formula; symmetry; case; theory; result
SrFeF5(001) slab; P21/c; terminated by F over F and F, from the bulk band edges; r2SCAN+U; surface ionization potential (IP) 9.11 eV
Cu2GeTe2Se; Imm2; -; r2SCAN+rVV10; "3d orbital population per Cu atom (occupied states) 9.8; occupied Cu 3d band center relative to the Fermi level -2.60 eV; 4s orbital population per Ge atom (occupied states) 1.5; occupied Ge 4s band center relative to the Fermi level -9.18 eV; 4p orbital population per Ge atom (occupied states) 2.3; 5s orbital population per Te atom (occupied states) 1.8"
Na4CuPoO6; C2/c; -; DFT (r2SCAN); formation enthalpy -1.39 eV atom⁻¹
TeOF2; P21; -; r2SCAN+rVV10; "linear pressure coefficient of Eg -46.8 meV/GPa; calculated dE_g/d ln V 1.37 eV; calculated volume deformation potential of the minimum direct band gap 1.37 eV; B 29.2 GPa"